DFT results

Within r²SCAN+rVV10, Cd1 Se2 Zn1 in I4̄2d, tetragonal is found to have an average phonon frequency of the Cd atoms of 101 cm^-1, an average phonon frequency of the Zn atoms of 145 cm^-1 and an average phonon frequency of the Se atoms of 156 cm^-1.
Hf1 O4 Sn1 in Cmmm, orthorhombic was studied in an optimally tuned hybrid (PBE-based, with a spin-orbit correction), where its min. direct gap minus E_g (optimally tuned hybrid DFT) equals 0.00 eV.
Within DFT (r2SCAN), RbK2PbF8 in P2/m is found to have an energy above the ground-state hull of 44 meV atom⁻¹, an energy of cohesion of 3.47 eV per atom, a crystallographic density D_x of 3.69 g/cm^3 and a SOC-corrected formation energy of -2.422 eV per atom.
Negative charge carriers (e⁻) in Ba2 S2 Sn1 Te2 in P2₁/m, monoclinic was studied in HSE06 + spin-orbit coupling, where its (S²σ/τ)_max at T = 300 K equals 5.7 ×10¹⁰ W/(m K² s), its (S²σ/τ)_max at T = 600 K equals 20 ×10¹⁰ W/(m K² s) and its (S²σ/τ)_max at T = 900 K equals 37 ×10¹⁰ W/(m K² s).
Within r²SCAN+U, ErFeO3 in Pnma is found to have a separation of the two highest valence bands in the VBM spin channel of 0.00 eV.
Co1 Nb1 Ru1 Sc1 in P4mm, tetragonal was studied in DFT (r2SCAN), where its interband imaginary permittivity ε″ at 0.5 eV equals 36, its interband imaginary permittivity ε″ at 0.75 eV equals 13, its interband imaginary permittivity ε″ at 1 eV equals 13, its interband imaginary permittivity ε″ at 1.25 eV equals 20, its interband imaginary permittivity ε″ at 1.5 eV equals 23 and its interband imaginary permittivity ε″ at 2 eV equals 22.
Bi1 Ca4 O1 Pt1 in I4mm, tetragonal was studied in r²SCAN+rVV10, where its cell volume per atom equals 24.2 A^3/atom.
Within r²SCAN+rVV10, Al1 Cu2 S3 in Cc, monoclinic is found to have a mean free path above which phonons carry half of the heat at 300 K (Boltzmann transport, r²SCAN) of 193.1 nm and a four-phonon scattering fraction for heat-carrying modes at 300 K from the Boltzmann transport equation with r2SCAN of 13.2 %.